Computed values

Within r2SCAN meta-GGA, La6RuIn2 (P-62m) is found to have a ΔE$_{hull}$ of 57 meV per atom, a cohesion energy of 4.26 eV/atom, an electronic density of states at the Fermi level N(E$_F$) of 1.15 per eV per atom, a bare Sommerfeld coefficient of 24.30 mJ/(mol K²) and a ρ$_{calc}$ of 6.74 g/cm³.